| compound | space group | method | remark | total magnetic moment [μB/formula unit] |
|---|---|---|---|---|
| Zr4PtGa12 | Im-3m, no. 229 | r²SCAN | - | 0.00 |
| Mg3Se2S | P-3m1, no. 164 | r²SCAN | - | 0.00 |
| YB12 | Fm-3m, no. 225 | r²SCAN | - | 0.00 |
| 3R beta-CuSCN | R3m | r2SCAN+rVV10 | - | 0.00 |
| BaGdAuSe2S | Cmcm, no. 63 | r2SCAN+rVV10 | - | 0.00 |
| NiWO4 | P21/c, no. 14 | r2SCAN+U+rVV10 | - | 0.00 |
| RbGa4O(OH)3F8 | P1, no. 1 | r²SCAN | - | 0.00 |
| Si7P6S2 | P2/m, no. 10 | r²SCAN | - | 0.00 |
| cubic PbTiO3 | Pm-3m, no. 221 | HSE | - | 0.00 |
| CeCuOS | P4/nmm, no. 129 | r²SCAN | - | 1.00 |
| Zn2In(BO3)Cl2 | R3 | r²SCAN | - | 0.00 |
| KVMoF6 | Pmmm | r2SCAN+U | - | 0.00 |
| HgCd3S4 | P-43m, no. 215 | r2SCAN+rVV10 | - | 0.00 |
| Pb2FeBiO6 | Fm-3m, no. 225 | optB88-vdW+SOC | another spin order may be lower | 4.28 |
| GeSe2 | Fd-3m, no. 227 | r²SCAN | - | 0.00 |
| orthorhombic LaScO3 | Pnma | r2SCAN+rVV10 | - | 0.00 |
| K2RuCl4Br2 | I4/mmm | TM | another spin order may be lower | 2.00 |
| VCl | Fm-3m, no. 225 | LDA | not the ground state | 2.81 |
| MnP4O11 | P21/c, no. 14 | r2SCAN+U | - | 5.00 |
| HfCoP | Pnma, no. 62 | r²SCAN | - | 0.00 |
| CaPaV2O8 | I-4m2, no. 119 | r²SCAN | - | 1.00 |
| CrPt9Au2 | P4/mmm, no. 123 | r²SCAN | another spin order may be lower | 3.52 |
| MnInAlO4 | Imma, no. 74 | r²SCAN | - | 0.00 |
| Sc5Co4Si | P4/mmm | WC | another spin order may be lower | 1.43 |